Crystal  Symmetry  System  Functional  Result  expt.
CuSrP  No. 187  -  PET-OMAD-S (machine-learned potential)  lowest zone-center optical phonon frequency (negative if imaginary) 131.4 cm-1; direction-averaged CLTE at 300 K 9.935 ×10⁻⁶ K⁻¹; in-plane (⊥ c) coefficient of linear thermal expansion at 300 K 14.89 ×10⁻⁶ K⁻¹; c-axis coefficient of thermal expansion (CTE) at 300 K 0.023 ×10⁻⁶ K⁻¹; thermodynamic Grüneisen parameter γth at 300 K 1.030; Cp at 300 K 70.86 J/(mol K)  -
Cu2LiSi  No. 225  -  PBEsol  lowest zone-center optical phonon frequency (negative if imaginary) 139.4 cm-1; direction-averaged CLTE at 300 K 17.55 ×10⁻⁶ K⁻¹; thermodynamic Grüneisen parameter γth at 300 K 1.969; Cp at 300 K 90.12 J/(mol K); third-law entropy at 298.15 K 107.96 J/(mol K)  -
InAu2  No. 139  -  r2SCAN  lowest zone-center optical phonon frequency (negative if imaginary) 72.99 cm-1; direction-averaged CLTE at 300 K 24.68 ×10⁻⁶ K⁻¹; in-plane (⊥ c) coefficient of linear thermal expansion at 300 K 29.80 ×10⁻⁶ K⁻¹; c-axis coefficient of thermal expansion (CTE) at 300 K 14.42 ×10⁻⁶ K⁻¹; thermodynamic Grüneisen parameter γth at 300 K 3.160; Cp at 300 K 79.62 J/(mol K)  -
AlNb  No. 11  -  r2SCAN  lowest zone-center optical phonon frequency (negative if imaginary) 162.6 cm-1; direction-averaged CLTE at 300 K 7.206 ×10⁻⁶ K⁻¹; thermodynamic Grüneisen parameter γth at 300 K 1.442; Cp at 300 K 45.90 J/(mol K); third-law entropy at 298.15 K 51.88 J/(mol K)  -
In2CaP2  No. 166  -  PET-OMAD-S (machine-learned potential)  lowest zone-center optical phonon frequency (negative if imaginary) 62.37 cm-1; direction-averaged CLTE at 300 K 11.03 ×10⁻⁶ K⁻¹; in-plane (⊥ c) coefficient of linear thermal expansion at 300 K 12.68 ×10⁻⁶ K⁻¹; c-axis coefficient of thermal expansion (CTE) at 300 K 7.720 ×10⁻⁶ K⁻¹; thermodynamic Grüneisen parameter γth at 300 K 1.167; Cp at 300 K 117.40 J/(mol K)  -
ZrOSe  No. 129  -  PBEsol  lowest zone-center optical phonon frequency (negative if imaginary) 148.3 cm-1; direction-averaged CLTE at 300 K 8.917 ×10⁻⁶ K⁻¹; in-plane (⊥ c) coefficient of linear thermal expansion at 300 K 7.942 ×10⁻⁶ K⁻¹; c-axis coefficient of thermal expansion (CTE) at 300 K 10.87 ×10⁻⁶ K⁻¹; thermodynamic Grüneisen parameter γth at 300 K 1.760; Cp at 300 K 64.92 J/(mol K)  -
CdBeSi2P4  No. 82  -  PET-OMAD-S (machine-learned potential)  lowest zone-center optical phonon frequency (negative if imaginary) 99.64 cm-1; direction-averaged CLTE at 300 K 3.493 ×10⁻⁶ K⁻¹; thermodynamic Grüneisen parameter γth at 300 K 0.509; Cp at 300 K 162.32 J/(mol K); third-law entropy at 298.15 K 173.92 J/(mol K)  -
Pt3Ru  No. 47  -  r2SCAN  lowest zone-center optical phonon frequency (negative if imaginary) 89.98 cm-1; direction-averaged CLTE at 300 K 8.397 ×10⁻⁶ K⁻¹; thermodynamic Grüneisen parameter γth at 300 K 2.621; Cp at 300 K 101.56 J/(mol K); third-law entropy at 298.15 K 152.16 J/(mol K)  -
AlGaNi2  No. 225  -  PET-OMAD-S (machine-learned potential)  lowest zone-center optical phonon frequency (negative if imaginary) 144.8 cm-1; direction-averaged CLTE at 300 K 16.16 ×10⁻⁶ K⁻¹; thermodynamic Grüneisen parameter γth at 300 K 2.318; Cp at 300 K 95.44 J/(mol K); third-law entropy at 298.15 K 123.92 J/(mol K)  -
MgBeSn2As4  I-4  -  r2SCAN  lowest zone-center optical phonon frequency (negative if imaginary) 74.06 cm-1; direction-averaged CLTE at 300 K 5.382 ×10⁻⁶ K⁻¹; thermodynamic Grüneisen parameter γth at 300 K 0.645; Cp at 300 K 181.44 J/(mol K); third-law entropy at 298.15 K 252.80 J/(mol K)  -
WC-type niobium mononitride (NbN)  No. 187  under 5 GPa  PET-OMAD-S (machine-learned potential)  lowest zone-center optical phonon frequency (negative if imaginary) 520.0 cm-1; direction-averaged CLTE at 300 K 5.226 ×10⁻⁶ K⁻¹; in-plane (⊥ c) coefficient of linear thermal expansion at 300 K 6.018 ×10⁻⁶ K⁻¹; c-axis coefficient of thermal expansion (CTE) at 300 K 3.642 ×10⁻⁶ K⁻¹; thermodynamic Grüneisen parameter γth at 300 K 1.693; Cp at 300 K 37.34 J/(mol K)  NbN (fcc, Fm-3m) at ambient pressure: linear thermal expansion coefficient 10.1 10⁻⁶/K; NbN (phase not stated) at ambient pressure: linear thermal expansion coefficient 10.1 10⁻⁶/K (293 to 543 K); NbN (θ) at ambient pressure: heat capacity 37.5 J/(mol K) (298.15 K)
Al5Mo3  No. 65  -  r2SCAN  lowest zone-center optical phonon frequency (negative if imaginary) 121.6 cm-1; direction-averaged CLTE at 300 K 8.463 ×10⁻⁶ K⁻¹; thermodynamic Grüneisen parameter γth at 300 K 1.725; Cp at 300 K 181.60 J/(mol K); third-law entropy at 298.15 K 196.80 J/(mol K)  -